formula & space group & functional & result \\
\hline
Ga2GeO5 & #63 & DFT-r2SCAN & first-neighbor distance r(Ge–O) 1.81 angstrom; first-neighbor distance r(Ga–O) 1.89 angstrom \\
La3CuZn & #63 & DFT-r2SCAN & first-neighbor distance r(La–Cu) 3.15 angstrom; first-neighbor distance r(La–Zn) 3.15 angstrom \\
A15 V3Ge & - & DFT-r2SCAN & NN V–V separation 2.37 angstrom; first-neighbor distance r(V–Ge) 2.65 angstrom \\
ScMn6GaSn5 & #187 & DFT-r2SCAN & first-neighbor distance r(Mn–Ga) 2.66 angstrom; first-neighbor distance r(Mn–Sn) 2.69 angstrom; first-neighbor distance r(Sc–Sn) 2.95 angstrom \\
Cs2Cu2Te3 & P-1 & r²SCAN+rVV10 & NN Cu–Cu separation 2.47 angstrom; first-neighbor distance r(Cu–Te) 2.62 angstrom; first-neighbor distance r(Cs–Te) 3.63 angstrom \\
TlAgBiBr5 & #15 & r²SCAN+rVV10 & first-neighbor distance r(Ag–Br) 2.67 angstrom; first-neighbor distance r(Bi–Br) 2.84 angstrom; first-neighbor distance r(Tl–Br) 3.24 angstrom \\
ordered Mg0.5Zn0.5Ga7 & #65 & DFT-r2SCAN & first-neighbor distance r(Zn–Ga) 2.85 angstrom; NN Ga–Ga separation 2.86 angstrom; first-neighbor distance r(Mg–Ga) 2.91 angstrom \\
RbKYb2P2 & #99 & r²SCAN+rVV10 & first-neighbor distance r(Yb–P) 2.82 angstrom; first-neighbor distance r(K–P) 3.34 angstrom; first-neighbor distance r(Rb–P) 3.37 angstrom \\
YWN2 & #62 & DFT-r2SCAN & first-neighbor distance r(W–N) 2.10 angstrom; first-neighbor distance r(Y–N) 2.32 angstrom \\
Nd3IrO7 & P21/c & DFT-r2SCAN & first-neighbor distance r(Ir–O) 1.90 angstrom; first-neighbor distance r(Nd–O) 2.29 angstrom \\
RbMnUTe3 & #11 & r²SCAN+rVV10 & first-neighbor distance r(Mn–Te) 2.68 angstrom; first-neighbor distance r(U–Te) 3.13 angstrom; first-neighbor distance r(Rb–Te) 3.64 angstrom \\
Ca3Co(SeO3)4 & #88 & r²SCAN+U & first-neighbor distance r(Se–O) 1.69 angstrom; first-neighbor distance r(Co–O) 1.98 angstrom; first-neighbor distance r(Ca–O) 2.32 angstrom \\
Co7Pd & #225 & DFT-r2SCAN & NN Co–Co separation 2.53 angstrom; first-neighbor distance r(Co–Pd) 2.53 angstrom \\
Ag2ScInSe4 & #82 & r²SCAN+rVV10 & first-neighbor distance r(Sc–Se) 2.57 angstrom; first-neighbor distance r(In–Se) 2.59 angstrom; first-neighbor distance r(Ag–Se) 2.64 angstrom \\
Rb2VI5Br & Fmm2 & r²SCAN+U+rVV10 & first-neighbor distance r(V–Br) 2.41 angstrom; first-neighbor distance r(V–I) 2.77 angstrom; first-neighbor distance r(Rb–I) 3.77 angstrom \\
Ce2Rh2Ga & #15 & DFT-r2SCAN & first-neighbor distance r(Rh–Ga) 2.58 angstrom; first-neighbor distance r(Ce–Rh) 2.75 angstrom \\
Sr2MgPtO6 & #148 & DFT-r2SCAN & first-neighbor distance r(Pt–O) 1.94 angstrom; first-neighbor distance r(Mg–O) 2.03 angstrom; first-neighbor distance r(Sr–O) 2.57 angstrom \\
calcium metavanadate & #31 & DFT-r2SCAN & first-neighbor distance r(V–O) 1.64 angstrom; first-neighbor distance r(Ca–O) 2.33 angstrom \\
KPbAs & #186 & r²SCAN+rVV10 & first-neighbor distance r(Pb–As) 2.82 angstrom; first-neighbor distance r(K–As) 3.23 angstrom \\
C26H22N6 & #2 & r²SCAN+rVV10 & first-neighbor distance r(C–H) 1.08 angstrom; first-neighbor distance r(C–N) 1.32 angstrom; NN N–N separation 1.35 angstrom; NN C–C separation 1.39 angstrom \\
P4N3Cl11 & #146 & r²SCAN+rVV10 & first-neighbor distance r(P–N) 1.55 angstrom; first-neighbor distance r(P–Cl) 1.98 angstrom; NN Cl–Cl separation 3.04 angstrom \\
Sr2AcPaSb4 & #10 & r²SCAN+rVV10 & first-neighbor distance r(Pa–Sb) 3.07 angstrom; first-neighbor distance r(Sr–Sb) 3.28 angstrom; first-neighbor distance r(Ac–Sb) 3.31 angstrom \\
Zr2MnFe & #225 & DFT-r2SCAN & first-neighbor distance r(Zr–Fe) 2.86 angstrom; first-neighbor distance r(Zr–Mn) 2.86 angstrom \\
Rh5Pt4 & #139 & DFT-r2SCAN & NN Rh–Rh separation 2.66 angstrom; first-neighbor distance r(Rh–Pt) 2.73 angstrom \\